First-principles data

- InGa$_{2}$N$_{2}$As (space group Imm2): optB88-vdW density of states within about 0.4 eV of the Fermi level 0.129 states/eV per atom
- TiSn$_{2}$Pt$_{2}$Te$_{10}$ (space group P3m1): mBEEF density of states within about 0.4 eV of the Fermi level 0.436 states/eV per atom
- zirconium monoboride (space group Cmcm): optB86b-vdW density of states within about 0.4 eV of the Fermi level 0.662 states/eV per atom
- ScAuAg (space group P4/mmm): r²SCAN density of states within about 0.4 eV of the Fermi level 0.354 states/eV per atom